First-principles data

r²SCAN+rVV10 run on CuC10N4H4S4Cl2 (space group P-1) finished: ⟨V_Bader⟩(Cu) = 11.0 Å³, ⟨V_Bader⟩(C) = 9.3 Å³, ⟨V_Bader⟩(N) = 13.7 Å³, ⟨V_Bader⟩(H) = 6.2 Å³, ⟨V_Bader⟩(S) = 21.9 Å³, ⟨V_Bader⟩(Cl) = 28.6 Å³
B3LYP run on LaVI5O16 (space group P21/c) finished: calculated band gap Eg = 3.97 eV
r2SCAN run on La4CNF2 (space group P2/m) finished: spectral extent of optical hyperbolicity = 0.11 eV, ⟨ε2^inter⟩ (800–2500 nm) = 17
r²SCAN+rVV10 run on Mg10Zn2Sc (space group P1), close pair finished: DOS within ~0.4 eV of EF = 0.379 states/eV per atom, binding energy Eb of the defect pair (negative for attraction) = 0.144 eV
PBEsol run on Ba2CaTcO6 (space group I4/m) finished: formation energy per atom = -2.52 eV atom⁻¹
r²SCAN+rVV10 run on CsLiNbCl6 (space group P-31c) finished: Nb-site field-gradient asymmetry parameter = 0.00, unsigned quadrupole coupling constant (QCC) of Nb = 127 MHz, highest nuclear quadrupole resonance frequency of niobium = 21.1 MHz, Cl-site Vzz = 8.00 ×10²¹ V/m², Cl-site field-gradient asymmetry parameter = 0.37, unsigned quadrupole coupling constant (QCC) of Cl = 15.8 MHz
r²SCAN+rVV10 run on BaGd2Te4 (space group Pnma) finished: hole mass along the a-axis = 0.30 m_0, c-axis hole effective mass = 1.1 m_0, hole effective mass along b = 1.7 m_0
r2SCAN run on ordered W0.5Mo0.5Cr (space group P4/mmm) finished: N(EF) = 0.46 per eV per atom
rSCAN run on Mg3In2Ge3 (space group Immm), on the lattice of Mg3In2Sn3 (remark: doubtful: a control may not isolate what it is meant to, or may not be quite as described) finished: DOS within ~0.2 eV of EF = 0.471 states/eV per atom
r2SCAN run on Ta4Co2C (space group Fd-3m) finished: V/N = 14.0 Å3/atom
r²SCAN+rVV10 run on F-43m GaAs(110) on top of P-4m2 AlInAs2(100) [zincblende (110)] finished: separation work = 1.74 J m-2, shortest interfacial contact distance = 2.46 Å, interface dipole = 0.01 eV
HSE06 run on InGa3NP2As (space group Pmm2) finished: calculated lowest direct band-gap energy E_dir = 0.682 eV
r²SCAN+U run on TiV2O7 (space group Pa-3) finished: modulus of rigidity = 38 GPa, tensile modulus = 96 GPa
r²SCAN+rVV10 run on C26H36N2O10Zn (space group C2) finished: E above hull = 132 meV atom⁻¹, cohesion energy = 4.71 eV atom⁻¹, density ρ = 1.48 g/cm³
HSE06 run on Sr3LaBi3 (space group P213) finished: calculated band gap Eg = 1.11 eV
r2SCAN run on Li3TeS3Br (space group R3m) finished: V/N = 23.8 Å3/atom